Task: estimate the r2SCAN result for Mn5Be7 in P-3m1, trigonal.
Answer: unit cell volume 118.8 Å³, number of formula units Z 1 and volume per atom 9.900 Å³

Q: What does RPBE give for Sc3InO6 in R3, rhombohedral?
A: The unit cell volume (hexagonal axes, Z = 3) is 378.0 Å³.

Q: What does MACE-MPA-0+D3(BJ) (machine-learned potential) give for ordered Mg0.5Cd0.5S in Cm, monoclinic?
A: The unit cell volume (16 atoms) is 379.9 Å³ and the volume per atom is 23.74 Å³.

Task: estimate the r2SCAN result for Y2Mo2Si2C in C2/m, monoclinic.
Answer: unit cell volume 245.8 Å³ and number of formula units Z 2

Q: What does PET-OMAD-S (machine-learned potential) give for La4CuZn in P4/mmm, tetragonal (remark: doubtful: it relaxed to a cell whose proportions differ from the given one's by over 8%)?
A: The unit cell volume (6 atoms) is 161.1 Å³.

Task: estimate the PET-OMat-S (machine-learned potential) result for fluorite-type SrCl2.
Answer: unit cell volume (Z = 4) 349.7 Å³

Task: estimate the r2SCAN result for TaO(BO3) in Pmn21, orthorhombic.
Answer: unit cell volume (24 atoms) 245.5 Å³

Task: estimate the r2SCAN result for MgZn2SbS4 in I-42m.
Answer: unit cell volume (Z = 2) 369.7 Å³

Q: What does r²SCAN+U+rVV10 give for CuZr2O5 in P21/c, monoclinic?
A: The unit cell volume is 363.5 Å³ and the number of formula units Z is 4.

Task: estimate the PBEsol result for Nb3Cr2 in I4/mmm, tetragonal.
Answer: unit cell volume 149.5 Å³ and number of atoms in the cell 10

Q: What does PET-OMat-S (machine-learned potential) give for In6AlP5As2 in R3m?
A: The unit cell volume (hexagonal axes) is 1111 Å³ and the number of atoms in the cell is 42.

Q: What does r²SCAN+rVV10 give for BeBrCl in C2/m?
A: The unit cell volume is 289.3 Å³, the number of formula units Z is 4 and the volume per atom is 24.11 Å³.

Q: What does AM05 give for RbAu3PI in P3m1?
A: The unit cell volume is 192.3 Å³ and the number of atoms in the cell is 6.

Task: estimate the HSE06+D3 result for γ-CuI.
Answer: unit cell volume (Z = 4) 212.1 Å³

Q: What does r²SCAN+rVV10 give for C8H22I6N2 in P-1, triclinic?
A: The unit cell volume (38 atoms) is 509.2 Å³ and the volume per atom is 13.40 Å³.

Q: What does r2SCAN give for ScMgRh4Ga2 in P4/mmm, tetragonal?
A: The unit cell volume is 114.6 Å³ and the number of formula units Z is 1.

Q: What does CHGNet 0.3.0 (machine-learned potential) give for Li2PbMgP2O8 in P-3, trigonal?
A: The unit cell volume (Z = 1) is 157.1 Å³ and the volume per atom is 11.22 Å³.

Task: estimate the r2SCAN result for Li2CrP2 in P63/mmc, hexagonal.
Answer: unit cell volume (Z = 2) 146.3 Å³

Q: What does r2SCAN give for Ti3MnC2 in P63/mmc, hexagonal?
A: The unit cell volume is 151.4 Å³, the number of atoms in the cell is 12 and the volume per atom is 12.62 Å³.

Task: estimate the MACE-MPA-0 (machine-learned potential) result for Pd7Sb in Fm-3m, cubic.
Answer: unit cell volume 510.7 Å³ and number of atoms in the cell 32

Task: estimate the PBEsol result for Tl2MoBr5I in I4mm.
Answer: unit cell volume (Z = 2) 558.5 Å³

Q: What does rev-vdW-DF2 give for Rb2KI2 in P3m1?
A: The unit cell volume is 553.9 Å³ and the number of formula units Z is 2.

Q: What does optB88-vdW give for cubic Na3PS4?
A: The unit cell volume (16 atoms) is 339.1 Å³.

Q: What does r2SCAN give for CuInTiS4 in Imma, orthorhombic?
A: The unit cell volume (Z = 4) is 543.8 Å³.

Task: estimate the r²SCAN+rVV10 result for CsRbAu2 in Fm-3m, cubic.
Answer: unit cell volume 558.1 Å³ and number of formula units Z 4

Task: estimate the PBEsol result for Ir12NiRu3 in Immm, orthorhombic.
Answer: unit cell volume 439.7 Å³ and number of formula units Z 2

Q: What does r²SCAN+D3(BJ) give for VPt2S6 in C2/m?
A: The unit cell volume is 347.2 Å³, the number of formula units Z is 2 and the volume per atom is 19.29 Å³.

Task: estimate the PBEsol result for Ti2GaC MAX phase in P63/mmc.
Answer: unit cell volume 106.7 Å³ and number of formula units Z 2

Task: estimate the PBE result for ZnSiP2 in R3m.
Answer: unit cell volume (hexagonal axes) 239.2 Å³, number of atoms in the cell 12 and volume per atom 19.93 Å³

Task: estimate the Stillinger-Weber (force field) result for Cd4ZnS4Se in R3m.
Answer: unit cell volume (hexagonal axes, 30 atoms) 732.6 Å³

Task: estimate the LDA result for SiMoN2H4 in Amm2, orthorhombic.
Answer: unit cell volume 157.8 Å³ and number of formula units Z 2

Task: estimate the r2SCAN result for Zr4Co2NiZn in R-3m.
Answer: unit cell volume (hexagonal axes) 397.3 Å³ and number of atoms in the cell 24